Crystal & Symmetry & Method & Remark & net magnetisation [μB per formula unit] \\
\hline
Sr$_{2}$CoZnO$_{2}$Se$_{2}$ & P3m1, no. 156 & v2-sregTM & not the ground state & 2.98 \\
UPt$_{4}$B & P6/mmm, no. 191 & HISS & doubtful: the cells may be in different spin or electronic states, so their differences needn't come from the stated change; another spin order may be lower & 2.05 \\